First-principles data

LDA gives BaZrNi2Sb2 (space group R3m) a unit cell volume (hexagonal axes) of 397.5 Å³ and a number of atoms in the cell of 18.
r2SCAN gives CdZn3SeTeS2 (space group Amm2) a unit cell volume of 382.3 Å³, a number of formula units Z of 2 and a volume per atom of 23.89 Å³.
PBEsol predicts that Ge2Si (space group P-3m1) has a unit cell volume (Z = 2) of 130.6 Å³ and a volume per atom of 21.77 Å³.
rVV10 gives C4Se6 (space group P21/c) a unit cell volume (Z = 2) of 445.7 Å³.
PBEsol predicts that MgAlInSnO6 (space group R3) has a unit cell volume (hexagonal axes, Z = 3) of 329.2 Å³ and a volume per atom of 10.97 Å³.
r2SCAN gives Zr3Al2Si (space group Cmcm) a unit cell volume of 461.0 Å³ and a number of formula units Z of 4.
PBE predicts that LiAgCuTe2 (space group C2/m) has a unit cell volume (Z = 2) of 279.6 Å³.
r2SCAN gives KMn4AsS3 (space group I4mm) a unit cell volume (18 atoms) of 394.7 Å³ and a volume per atom of 21.93 Å³.
PBE gives hcp Cu (space group P63/mmc) a unit cell volume (2 atoms) of 24.02 Å³.
PBE+U gives CsCdMnF6 (space group Imma) a unit cell volume (Z = 4) of 659.9 Å³.
r2SCAN predicts that YTa6Sn6 (space group P6/mmm) has a unit cell volume of 274.4 Å³ and a number of atoms in the cell of 13.
MACE-MPA-0 (machine-learned potential) gives CaSc2NbO6 (space group R32) a unit cell volume (hexagonal axes) of 378.6 Å³ and a number of atoms in the cell of 30.